Computed values

According to r2SCAN+D3(BJ)-ATM, Mo7NbC4 in P3m1 has a volume of the unit cell (12 atoms) of 150.9 Å³.

According to r2SCAN+rVV10, GeSbAsSe5 in P2_12_12_1 has a volume of the unit cell of 851.2 Å³, a number of formula units Z of 4 and a volume per atom of 26.60 Å³.